Calculated properties

Cs2AgBiCl6 double perovskite (Fm-3m) (-0.8% biaxial strain in the (001) plane) was studied in r2SCAN+D3(BJ)-ATM, where its strain energy per atom equals 0.710 meV/atom and its mean in-plane stress σ_∥ (positive = tensile) equals -0.468 GPa.

GdBe2B4O8(BO3) (Pna21) was studied in DFT-r2SCAN, where its Gd magnetic moment equals 6.88 μB.

Within DFT (LDA), Rb₂AgInCl₆ double perovskite (remark: doubtful) is found to have an average high-frequency dielectric constant of 3.787 and a static refractive index n(0) averaged over directions of 1.946.

Al3 Au2 Hf2 Rh1 Zr1 (#38) was studied in DFT-r2SCAN, where its principal component of the electric field gradient at the hafnium site equals -12.1 ×10²¹ V/m², its electric field gradient asymmetry η at the hafnium nucleus equals 0.55, its Hf NQCC (absolute value) equals 989 MHz, its highest nuclear quadrupole resonance frequency of hafnium equals 205 MHz, its principal component of the electric field gradient at the zirconium site equals -5.42 ×10²¹ V/m² and its electric field gradient asymmetry η at the zirconium nucleus equals 0.73.

Within DFT-HSE06, Ag1 Ge1 In1 Se4 (#82) is found to have a computed band gap E_g of 1.88 eV. In the lab, Ag1 Ge1 In1 Se4 (tetragonal) shows a band gap of 1.58 eV.

C2 Ga1 Nb4 Sn1 (#187) was studied in PBEsol + spin-orbit coupling, where its resistivity ρ at 300 K equals 23.0 μΩ·cm.

Mn3 Pd4 Pt1 (#65) was studied in DFT-r2SCAN, where its incompressibility equals 157 GPa.

Cu1 Fe2 S4 (#160) was studied in DFT-r2SCAN, where its 3d-projected electron count per Cu site in the occupied bands equals 9.6, its DOS-weighted average of E − E_VBM over occupied Cu 3d states equals -2.80 eV, its 3d-projected electron count per Fe site in the occupied bands equals 6.5, its DOS-weighted average of E − E_VBM over occupied Fe 3d states equals -2.84 eV, its 3p-projected electron count per S site in the occupied bands equals 4.6 and its DOS-weighted average of E − E_VBM over occupied S 3p states equals -4.29 eV.

As1 Rh1 V1 (#62) (at 300 K) was studied in DFT-r2SCAN, where its phonon thermal conductivity (κ_ph) equals 7.9 W/m-K, its κ_lat without phonon-isotope scattering equals 7.9 W/m-K, its lattice thermal conductivity including grain-boundary scattering (100 nm grains) equals 5.2 W/m-K, its lattice thermal diffusivity (D_lat) equals 3.0 mm²/s, its volumetric heat capacity at constant volume equals 2.61 MJ/(m³ K) and its heat-capacity-weighted anharmonic phonon linewidth as a percentage of frequency equals 0.81.

Pd1 Se1 Te2 (#2) was studied in r2SCAN+rVV10, where its 4d-projected electron count per Pd site in the occupied bands equals 9.2, its palladium 4d band centre (filled states only, Fermi level at zero) equals -3.68 eV, its 5s-projected electron count per Te site in the occupied bands equals 1.9, its tellurium 5s band centre (filled states only, Fermi level at zero) equals -11.46 eV, its 5p-projected electron count per Te site in the occupied bands equals 4.0 and its tellurium 5p band centre (filled states only, Fermi level at zero) equals -3.23 eV.

Within DFT-HSE06, a complex of an Al vacancy and a Be atom occupying an Al lattice site in aluminium arsenide (remark: Be_Al–v_Al can rearrange into a lower defect; another spin is within 0.1 eV) is found to have a net spin moment at charge -2 of 2 μB.

Mg2 N4 Sr1 Tc1 (#31) was studied in DFT-r2SCAN, where its electron effective mass along [010] equals 1.6 m_0, its c-axis electron effective mass equals 2.2 m_0 and its m_e* along a equals 13 m_0.

Within DFT-r2SCAN, Hf2 S3 (#12) (remark: metallic, and in good metals electrons carry most of the heat) is found to have a B/G of 1.65, a longitudinal sound velocity v_L of 4.65 km s⁻¹, a transverse sound velocity of 2.69 km s⁻¹, a Debye velocity of 2.99 km s⁻¹, a characteristic Debye temperature Θ of 329 K and a κ_min of 0.76 W/m-K.

Within r2SCAN+rVV10 with HSE06 band edges, Fm-3m VH2(110) on F-43m InAs(110) (remark: this method failed a lab check: a barrier's change between two metals on one substrate) is found to have an n-type Schottky barrier height of -0.46 eV and a p-type Schottky barrier height of 0.75 eV.

ordered In₀.₈Ga₀.₂Sb (#166) was studied in DFT-HSE06, where its V/N equals 27.1 Å³ per atom.

La2 O4 Pt1 (#64) (at 300 K) was studied in DFT-r2SCAN, where its median free path ℓ of the phonons that carry heat equals 25 nm, its median speed of heat-carrying phonons equals 2.6 km s⁻¹ and its median relaxation time τ of the heat carriers equals 10 ps.